Calculated properties

We ran r²SCAN on Cs35Au36 (Pmm2) and found that its volume of the unit cell is 2878 Å³ and its number of formula units Z is 1.

We ran r²SCAN+U on rubidium copper oxide (RbCuO2) (Pmmm) and found that its volume of the unit cell is 62.88 Å³ and its number of atoms in the cell is 4.

We ran r²SCAN on Sc2CuSn intermetallic (F-43m) and found that its volume of the unit cell is 318.5 Å³ and its number of atoms in the cell is 16.

We ran rigid-ion Morse (force field) on SnGeO4 (Pmn21) and found that its volume of the unit cell is 127.7 Å³ and its number of formula units Z is 2.

When MnPd3Al4 intermetallic (P4/mmm) is calculated with PBEsol, the volume of the unit cell (Z = 1) is 108.7 Å³.

When Ga4InP3As2 (I-4m2) is calculated with PET-MAD-S 1.6 (machine-learned potential), the volume of the unit cell is 444.7 Å³ and the number of formula units Z is 2.

We ran PBEsol on tantalum niobium germanide (TaNb2Ge6) (C222) and found that its volume of the unit cell is 285.3 Å³ and its number of formula units Z is 2.

When magnesium selenide (MgSe2) (C2/m) is calculated with r²SCANh (remark: doubtful: it relaxed to a cell whose proportions differ from the given one's by over 8%), the volume of the unit cell is 147.2 Å³ and the number of atoms in the cell is 6.